First-principles data

With r2SCAN, we obtain for hexagonal YScGa intermetallic (P6̄2m, hexagonal) a permittivity at 633 nm (ε1) of -1.5 and a permittivity at 633 nm (ε2) of 19.
Calculations on orthorhombic titanium vanadium boride (TiV₂B₄) (Immm, orthorhombic) with r2SCAN yield an interband ε2 (0.5 eV) of 70, an interband ε2 (0.75 eV) of 52, an interband ε2 (1 eV) of 41, an interband ε2 (1.25 eV) of 31, an interband ε2 (1.5 eV) of 30 and an interband ε2 (2 eV) of 21.
With r2SCAN, we obtain for Ca4In3Ge (P4/mmm) a mean Bader basin volume (Ca) of 15.2 Å³, a mean Bader basin volume (In) of 39.9 Å³ and a mean Bader basin volume (Ge) of 36.2 Å³.
With r2SCAN, we obtain for tetragonal yttrium tin germanide (Y₅SnGe₂) (I4/mcm, tetragonal) an energy of formation of -0.88 eV per atom.
With r2SCAN, we obtain for orthorhombic Sc₂Ga₃ intermetallic (Fdd2, orthorhombic) a bulk modulus of 89 GPa.
Calculations on orthorhombic barium gallium zirconium telluride (Ba₂GaZrTe₅) (Cmc2₁, orthorhombic) with r2SCAN+rVV10 yield a mean Bader charge (Ba) of 1.40 e, a mean Bader charge (Ga) of 0.60 e, a mean Bader charge (Zr) of 1.71 e and a mean Bader charge (Te) of -1.02 e.
Calculations on rhombohedral SrCaPt₃Zn intermetallic (R3m, rhombohedral) (-1.5% uniaxial strain along [1-100]) with LDA yield a volume of 18.1 Å³ per atom.
With r2SCAN+rVV10, we obtain for rhombohedral sodium plutonium bromide (NaPu₃Br₈) (R3̄m, rhombohedral) a net moment of 1.42 μB per atom.
With r2SCAN, we obtain for the (110) surface of tetragonal Ag₂CuAsS₄ (I4̄, tetragonal) (terminated by a half layer of AgCu, with S beneath) a tensile surface stress averaged over directions of 0.1 N/m.
With optB88-vdW, we obtain for monoclinic tantalum niobium bismuth nitride (TaNb₃BiN₃) (Cm, monoclinic) (remark: doubtful: it includes the strain energy of another functional's geometry) an energy of formation of -0.61 eV per atom.
With r2SCAN+D3(BJ)-ATM, we obtain for monoclinic Sc₄SbTe₄ (C2/m, monoclinic) a volume of 27.5 Å³ per atom.
With PBE0, we obtain for tetragonal dimanganese boride an energy of formation of 0.17 eV per atom. In experiments on it, the formation enthalpy is -91.6 kJ/mol (tetragonal, 298 K).
With HSE06, we obtain for UOsGa5 (P4/mmm) a net moment of 0.00 μB per atom.
With r2SCAN + SOC, we obtain for hexagonal potassium zinc beryllium fluoride (KZnBe₃F₉) (P6̄c2, hexagonal) a valence spin splitting of 1 meV and a conduction spin splitting of 0.00 meV.
Calculations on cubic beryllium mercury sulfide (BeHg₃S₄) (P4̄3m, cubic) with HSE06 yield a calculated band gap of 1.35 eV.
With r2SCAN, we obtain for hexagonal scandium vanadium silicide (Sc₃V₂Si₃) (P6₃/mcm, hexagonal) an elastic constant (C11) of 249 GPa, an elastic constant (C12) of 75.4 GPa, an elastic constant (C13) of 14.5 GPa, an elastic constant (C33) of 214 GPa and an elastic constant (C44) of 79.7 GPa.
With r2SCAN, we obtain for zinc incorporated on the nickel sublattice in tetragonal MnPdNiAu intermetallic (I4̄m2, tetragonal) (1 in 8) (remark: doubtful) a density of states within about 0.4 eV of the Fermi level of 0.586 states/eV per atom, a spin polarisation near the Fermi level of -5.99 %, a net spin moment of the cell of 0.423 μB and a largest spin moment on one atom of 4.178 μB.
Calculations on monoclinic Mn₂Ni₃Pt₂ intermetallic (C2/m, monoclinic) with r2SCAN yield an energy of formation of -0.33 eV per atom.
Calculations on rhombohedral rubidium potassium plutonium bromide (Rb₃K₃PuBr₈) (R3̄m, rhombohedral) with HSE06 yield a calculated band gap of 1.31 eV.
With r2SCAN + SOC, we obtain for p-type conduction in hexagonal magnesium cyanamide (MgCN₂) (P6₃/mmc, hexagonal) a Seebeck coefficient at 600 K (doping 1e+18 per cm³) of 742 μV/K, a Seebeck coefficient at 600 K (doping 1e+19 per cm³) of 543 μV/K, a Seebeck coefficient at 600 K (doping 1e+20 per cm³) of 347 μV/K and a Seebeck coefficient at 600 K (doping 1e+21 per cm³) of 163 μV/K.
Calculations on monoclinic Ge₂BiSbSe₅ (Cm, monoclinic) (-0.5% uniaxial strain along [100]) with r2SCAN yield a lowest optical phonon at the zone centre (negative if imaginary) of -74.19 cm⁻¹.
Calculations on n-type carriers in tetragonal barium strontium gold oxide (Ba₄SrAu₂O₈) (I4/mmm, tetragonal) with r2SCAN + SOC yield a Seebeck coefficient at 300 K (doping 1e+18 per cm³) of -481 μV/K, a Seebeck coefficient at 300 K (doping 1e+19 per cm³) of -286 μV/K, a Seebeck coefficient at 300 K (doping 1e+20 per cm³) of -117 μV/K and a Seebeck coefficient at 300 K (doping 1e+21 per cm³) of -37 μV/K.
With MACE-MPA-0 (machine-learned potential), we obtain for orthorhombic NiPt₃ intermetallic (Pmmm, orthorhombic) (on the lattice of NiCu3) a lowest optical phonon at the zone centre (negative if imaginary) of 124.7 cm⁻¹.
With r2SCAN, we obtain for orthorhombic K₄SrSi₃O₉ (Ama2, orthorhombic) a field gradient Vzz (Sr) of -4.94 ×10²¹ V/m², a field gradient's asymmetry (Sr) of 0.29, a quadrupole coupling size (Sr) of 36.4 MHz and a highest NQR line (Sr) of 6.03 MHz.